{"compound": "MnAl3", "space_group": "P42/mnm", "method": "r2SCAN", "C_abs/V of a small sphere in water (400–700 nm) [μm²/μm³]": 8.6, "C_abs/V of a small sphere in water (700–1350 nm) [μm²/μm³]": 2.9}
{"compound": "Ti3VRu2", "space_group": "P4/mmm", "method": "r2SCAN", "C_abs/V of a small sphere in water (400–700 nm) [μm²/μm³]": 8.1, "C_abs/V of a small sphere in water (700–1350 nm) [μm²/μm³]": 3.1}